Calculated properties

We ran r2SCAN meta-GGA on glassy Si0.65Al0.3Sr0.05O1.8 (remark: a learned potential made the glass) and found that its formation energy is -2.992 eV/atom.
When glassy Ge0.38As0.15S0.47 is calculated with r2SCAN+D3 (remark: a learned potential made the glass), the formation energy is -0.154 eV/atom.
When amorphous Si47La33Sr20 oxide is calculated with r2SCAN meta-GGA (remark: a learned potential made the glass), the formation energy is -3.317 eV/atom.
We ran r2SCAN meta-GGA on glassy Si0.54Al0.46O1.77 (remark: a learned potential made the glass) and found that its formation energy is -2.971 eV/atom.
We ran r2SCAN meta-GGA on glassy silicon yttrium oxynitride (Y/(Si+Y) = 0.06, N/(N+O) = 0.37) (remark: a learned potential made the glass) and found that its formation energy is -2.163 eV/atom.
When glassy silicon yttrium lanthanum titanium oxynitride (Y/(Si+Y+La+Ti) = 0.31, La/(Si+Y+La+Ti) = 0.13, Ti/(Si+Y+La+Ti) = 0.08, N/(N+O) = 0.32) is calculated with r2SCAN meta-GGA (remark: a learned potential made the glass), the formation energy is -2.692 eV/atom.
When glassy silicon magnesium oxynitride (Mg/(Si+Mg) = 0.28, N/(N+O) = 0.21) is calculated with r2SCAN meta-GGA (remark: a learned potential made the glass), the formation energy is -2.476 eV/atom.
We ran r2SCAN meta-GGA on glassy silicon scandium oxynitride (Sc/(Si+Sc) = 0.05, N/(N+O) = 0.08) (remark: a learned potential made the glass) and found that its formation energy is -2.741 eV/atom.